Simulation summary

BeReLaB3(041) (space group Pbam, #55) by r²SCAN → electron work function 3.60 eV
Mg6Zr2C (space group R-3m), (0001) surface by r²SCAN → electron work function 3.90 eV
TlSbO4(100) (space group Cmmm, #65), 6.9 Å film by r²SCAN → electron work function 7.48 eV
Re2Nd(10-11) (space group P6_3/mmc, #194), Re termination above NdRe by r²SCAN → electron work function 2.92 eV
GeSi64(110) (space group P-43m, #215), half a plane of Si termination above 16 Si and 16 Si by r²SCAN → electron work function 5.14 eV
In3SbTe2(10-10) (space group P-3m1, #164), 3.7 Å film by HISS (remark: doubtful: this k-mesh is coarse for a metal) → electron work function 4.54 eV
AuPd3Mg4(0001) (space group R-3m, #166), half a plane of Au termination above Mg by r²SCAN → electron work function 4.06 eV
Sn6NiCa2(011) (space group Amm2, #38), half a plane of Sn termination above Sn and Ca by r²SCAN → electron work function 4.02 eV
IrErGe2(103) (space group Immm, #71), ErGe2 termination above 2 Ge by r²SCAN → electron work function 4.07 eV
NbTiC2(110) (space group P4/mmm, #123), 6.6 Å film by optB88-vdW → electron work function 4.04 eV
Sn3Ga2La3(001) (space group Cmcm, #63), Ga termination above 2 La by r²SCAN → electron work function 3.26 eV
Sn2Ag2Ba(102) (space group I4/mmm, #139) by r²SCAN → electron work function 3.45 eV
V3LiSe4(110) (space group P-43m, #215) by r²SCAN → electron work function 4.53 eV
YCaS2(110) (space group P4/mmm, #123), 11.0 Å film by GGA-PBEsol (remark: doubtful) → electron work function 2.24 eV
Ni(110) (space group Fm-3m, #225), half a plane of Ni termination above Ni by r²SCAN → electron work function 4.49 eV; vs experiment: work function = 5.04 eV (fcc, single crystal, (110) face, photoemission)
BiNiIn(110) (space group F-43m, #216), 9.0 Å film by r²SCAN → electron work function 4.28 eV
TiCuSn4 (space group P4/mcc), (101) surface, 8.4 Å film by optPBE-vdW → electron work function 4.30 eV
Al2CuCoRu2(110) (space group P4/mmm, #123), 8.2 Å film by r2SCAN+rVV10 → electron work function 4.89 eV
HfScB4(31-1) (space group C2/m, #12) by GGA-PBEsol → electron work function 4.04 eV
Ta4CN(40-1) (space group C2/m, #12) by r²SCAN → electron work function 3.84 eV
FeZrSb(11-20) (space group P6_3mc, #186), 10.8 Å film by r²SCAN → electron work function 3.96 eV
Sn2Al2Ba3, (100)-oriented slab, about 11 Å thick by HSE → electron work function 3.25 eV
GaPt2(110) (space group Fm-3m, #225) by r²SCAN → electron work function 5.12 eV
Ni4ScAs2(10-17) (space group R-3m, #166), no spin by r²SCAN → electron work function 4.65 eV